Simulation summary

Calculations on the (100) surface of Bi1 Sn1 Zr1 [P4/nmm] (Bi1 Sn1 Zr1-terminated, with Bi1 Sn1 Zr1 beneath) with r²SCAN+rVV10 yield a tensile surface stress averaged over directions of 1.1 N/m.

With r²SCAN, we obtain for the (010) surface of RuIrO4 [Cmmm] (ending in O over RuIrO2) a tensile surface stress averaged over directions of 0.4 N/m.

With r²SCAN+rVV10, we obtain for the (110) surface of Tl3BiCl6 [P42/m] (ending in half a plane of Tl over Cl) a tensile surface stress averaged over directions of 0.1 N/m.

Calculations on the (010) surface of Cr2 Cu1 O6 [P-1] (terminated by a half-occupied layer of Cu, with O beneath) with r²SCAN yield a tensile surface stress averaged over directions of -1.1 N/m.

Calculations on the (11-20) surface of Ga1 In1 Sc4 Zn2 [R-3m] (Ga1 In1 Sc4 Zn2-terminated, with Ga1 In1 Sc4 Zn2 beneath) with r²SCAN yield a tensile surface stress averaged over directions of 1.4 N/m.

Calculations on the (100) surface of RhPtIn4 [P4/mmm] (ending in half a plane of RhIn2 over PtIn2) with r²SCAN yield a tensile surface stress averaged over directions of 0.6 N/m.

With r²SCAN, we obtain for the (11-1) surface of CaCu2GaF8 [C2/m] (ending in half a plane of Ca over F) a tensile surface stress averaged over directions of -0.2 N/m.

Calculations on the (14-50) surface of Bi6 O12 Te1 [R-3] (terminated by 2 Bi (out of Bi6TeO4), with 2 O, 2 O, Bi4TeO4 (out of Bi6TeO4) and 2 O beneath) with r²SCAN yield a tensile surface stress averaged over directions of 0.5 N/m.

With r²SCAN, we obtain for the (130) surface of Pd3 Te2 [Cmcm] (Pd-terminated, with Te beneath) a tensile surface stress averaged over directions of 0.9 N/m.

Calculations on the (001) surface of C18H20N4NiO6 [P-1] (H-terminated, with H, C, H, N, 2 C, CH, 2 C and N beneath) with r²SCAN+rVV10 yield a tensile surface stress averaged over directions of 0.1 N/m.

Calculations on the (10-10) surface of SrPt3Al2 [P6/mmm] (ending in half a plane of SrPt over Al) with r²SCAN yield a tensile surface stress averaged over directions of 2.8 N/m.

With r²SCAN, we obtain for the (101) surface of Au3 Ca3 In1 [Pnma] (terminated by 2 Au, with Au beneath) a tensile surface stress averaged over directions of 0.2 N/m.

With r²SCAN+rVV10, we obtain for the (10-11) surface of Ge1 Sn1 Te2 [R-3m] (terminated by a half-occupied layer of Ge, with Te beneath) a tensile surface stress averaged over directions of -0.1 N/m.

With r²SCAN, we obtain for the (101) surface of In2 N1 Ti6 [P4/mmm] (terminated by a half-occupied layer of Ti, with TiIn beneath) a tensile surface stress averaged over directions of 1.8 N/m.

With r²SCAN+rVV10, we obtain for the (0001) surface of Fe2 I1 La2 [P6_3/mmc] (terminated by a half-occupied layer of I, with La beneath) a tensile surface stress averaged over directions of 0.1 N/m.

With r²SCAN, we obtain for the (100) surface of Ge3 V5 [I4/mcm] (V-terminated, with Ge beneath) a tensile surface stress averaged over directions of 1.3 N/m.

With r²SCAN, we obtain for the (10-11) surface of sudburyite (palladium antimonide) (terminated by a half-occupied layer of Pd, with Sb beneath) a tensile surface stress averaged over directions of 0.1 N/m.

Calculations on the (111) surface of C1 Co3 Zn1 [Pm-3m] (terminated by a half-occupied layer of C, with Co3Zn beneath) with r²SCAN yield a tensile surface stress averaged over directions of 1.9 N/m.

With r²SCAN, we obtain for the (100) surface of maricite-type AgMgVO4 (O-terminated, with V, Ag and 3 O beneath) a tensile surface stress averaged over directions of 0.2 N/m.

Calculations on the (110) surface of Ag1 Se1 Y2 [Cmcm] (Ag-terminated, with Y beneath) with r²SCAN yield a tensile surface stress averaged over directions of 1.0 N/m.

Calculations on the (112) surface of Ga4 Sr1 [I4/mmm] (Ga-terminated, with SrGa2 beneath) with r²SCAN yield a tensile surface stress averaged over directions of 2.3 N/m.

Calculations on the (001) surface of As1 Fe1 Ta1 [Pnma] (Fe-terminated, with As beneath) with r²SCAN yield a tensile surface stress averaged over directions of 3.3 N/m.

Calculations on the (001) surface of Al5 Zn3 [P4/mmm] (terminated by a half-occupied layer of Zn, with Zn and Al beneath) with r²SCAN yield a tensile surface stress averaged over directions of -0.2 N/m.

Calculations on the (101) surface of Ni1 P1 Ta4 [P4/mcc] (terminated by 2 Ta, with NiP beneath) with r²SCAN yield a tensile surface stress averaged over directions of 3.2 N/m.

Calculations on the (011) surface of Ba1 Ni1 O5 Y2 [Immm] (terminated by a half-occupied layer of Ba, with O beneath) with r²SCAN+U yield a tensile surface stress averaged over directions of 1.5 N/m.

Calculations on the (001) surface of titanium [Fmmm] (Ti-terminated, with Ti beneath) with r²SCAN yield a tensile surface stress averaged over directions of -0.9 N/m.

With r²SCAN, we obtain for the (010) surface of Ca4 Ge3 Ni4 [Cmcm] (terminated by 2 Ca, with a half-occupied layer of Ca, Ge and 2 Ni beneath) a tensile surface stress averaged over directions of 1.2 N/m.